DFT results

[r2SCAN + SOC] BaMgMnTe3 (Cmcm): magnetocrystalline anisotropy coefficient = 0.10 MJ/m³, magnetocrystalline anisotropy (MCA) = 0.12 meV per magnetic atom
[r2SCAN + SOC] HfCo5B2 (Immm): magnetocrystalline anisotropy coefficient = 0.48 MJ/m³, magnetocrystalline anisotropy (MCA) = 0.050 meV per magnetic atom, magnetic hardness parameter κ = 0.93, theoretical maximum energy product = 139 kJ/m³, magnetic polarization J (spin only) = 0.84 T
[r2SCAN + SOC] MgMnNi2C (P4/mmm): magnetocrystalline anisotropy coefficient = -1.22 MJ/m³, magnetocrystalline anisotropy (MCA) = -0.43 meV per magnetic atom
[r2SCAN + SOC] BaSrMnS3 (Cmcm): magnetocrystalline anisotropy coefficient = 0.047 MJ/m³, magnetocrystalline anisotropy (MCA) = 0.047 meV per magnetic atom
[r2SCAN + SOC] Co3Ni (P21/m): magnetocrystalline anisotropy coefficient = 0.29 MJ/m³, magnetic hardness parameter κ = 0.37, theoretical maximum energy product = 432 kJ/m³, magnetic polarization J (spin only) = 1.66 T
[r2SCAN + SOC] ScZrCr4 (I-4m2): magnetocrystalline anisotropy coefficient = -0.60 MJ/m³, magnetocrystalline anisotropy (MCA) = -0.096 meV per magnetic atom
[r2SCAN + SOC] Hf2ZrFe3 (P4/mmm): magnetocrystalline anisotropy coefficient = 2.17 MJ/m³, magnetocrystalline anisotropy (MCA) = 0.42 meV per magnetic atom
[r2SCAN + SOC] Ru2FeSi (P4/mmm): magnetocrystalline anisotropy coefficient = 1.73 MJ/m³, magnetocrystalline anisotropy (MCA) = 0.54 meV per magnetic atom
[r2SCAN + SOC] Zr2Fe2Al (Cmmm): magnetocrystalline anisotropy coefficient = 1.26 MJ/m³, magnetocrystalline anisotropy (MCA) = 0.34 meV per magnetic atom, anisotropy field = 7.3 T, magnetic hardness parameter κ = 2.89, theoretical maximum energy product = 38 kJ/m³, magnetic polarization J (spin only) = 0.44 T
[r2SCAN + SOC] FeCoAl2 (Pmma): magnetocrystalline anisotropy coefficient = 0.78 MJ/m³, magnetocrystalline anisotropy (MCA) = 0.12 meV per magnetic atom
[r2SCAN + SOC] NiRhPt (Cm): magnetocrystalline anisotropy coefficient = 3.17 MJ/m³, magnetocrystalline anisotropy (MCA) = 0.40 meV per magnetic atom, anisotropy field = 14 T, magnetic hardness parameter κ = 3.41, theoretical maximum energy product = 68 kJ/m³, magnetic polarization J (spin only) = 0.58 T
[r2SCAN + SOC] MoMnRh2 (I4/mmm): magnetocrystalline anisotropy coefficient = 0.61 MJ/m³, magnetocrystalline anisotropy (MCA) = 0.22 meV per magnetic atom